Calculated properties

ABW-type AlO4RbSi by r²SCAN -> volume 15.3 Å³/atom
CsGa2LiS4 in I-4 by PBEsol -> wavenumber of the lowest-lying optical phonon at the Brillouin zone centre (negative if imaginary) 18.32 1/cm, mean high-frequency relative permittivity 5.082, n_∞ (orientational average) 2.254, birefringence Δn (n_e − n_o) -0.061
m-hafnium(IV) oxide, (In_Hf–Ti_Hf) defect complex by PBE0 -> (0/1−) level relative to the valence band maximum 0.98 eV, (1−/2−) level relative to the valence band maximum 4.43 eV, (2−/3−) level relative to the valence band maximum 5.89 eV
Cr2S2Se in Immm by r²SCAN -> Cr–S nearest-neighbor distance 2.39 Å, Cr–Se nearest-neighbor distance 2.53 Å
AgLaYZn in F-43m by r²SCAN -> mean Bader atomic volume of lanthanum 24.3 Å3, mean Bader atomic volume of yttrium 18.6 Å3, mean Bader atomic volume of silver 30.6 Å3, mean Bader atomic volume of zinc 28.1 Å3
As3In5Se3 in Pmm2 by r2SCAN+rVV10 -> mass per unit volume 5.39 g/cc, E_hull (compound itself excluded from the hull) 15 meV/atom, E_coh 3.26 eV/atom
NiSiO3 (nickel metasilicate) in R-3, uniaxially strained by -0.75% along [0001] by WC -> largest local magnetic moment (spin contribution) 1.579 μB
(110)-oriented La3S8Y4 surface in C2/m, terminated by 4 S, with LaY3 beneath by r²SCAN -> work function φ 5.53 eV
AgRbSe4 in P2_12_12_1, point defect Br_Se, 4a site (0.19, 0.86, 0.1), most favorable growth conditions for the defect by r2SCAN+rVV10 with HSE06 band edges -> formation energy for E_F in the middle of the band gap 1.27 eV
La3ScS6 in Pnnm by r²SCAN -> mean Bader atomic volume of lanthanum 20.5 Å3, mean Bader atomic volume of scandium 10.3 Å3, mean Bader atomic volume of sulfur 27.5 Å3
delafossite copper(I) ferrite by HSE06, on the structure from r2SCAN+U, of the electrons alone, at long wavelengths -> index of refraction calculated with HSE06 2.496, optical birefringence from the HSE06 hybrid functional 0.205
TeZr2 in Cmcm, (010) biaxial strain, ε = +1.5% by rMS-RPBEl -> N(E) within ~0.2 eV of E_F 0.691 states/eV per atom
Y(NO3)3 (yttrium trinitrate) in P2_1/c, (100) facet, O-terminated, with O and N beneath by r2SCAN+rVV10 -> E_surf 0.12 J/m²
CoMo/a-HfO2 interface by r2SCAN with HSE06 band edges (remark: a learned potential made the glass; doubtful) -> hole injection barrier 3.83 eV
Cu2FrLiNa2P2 in C2/m, at 4 GPa by PBEsol -> median of the optical transition energies 2.672 eV
monoclinic sodium azide by r²SCAN -> Na-projected mean phonon frequency 178 1/cm, N-projected mean phonon frequency 629 1/cm